Calculated properties

| crystal | space group | method | resistivity temperature coefficient α at 300 K [% per K] | electrical resistivity at 77 K [μΩ-cm] | 8 nm wire resistivity at 300 K along the best of three axes [μΩ-cm] | current-weighted carrier mean free path ℓ (300 K) [nm] | Drude momentum relaxation time at 300 K [fs] | electronic part of the thermal conductivity at 300 K derived from the electrical resistivity via the W–F law [W/(m·K)] |
|---|---|---|---|---|---|---|---|---|
| BaAuSn3 | I4mm | PBEsol + SOC | 0.34 | 4.3 | 33 | 13 | 13 | 36 |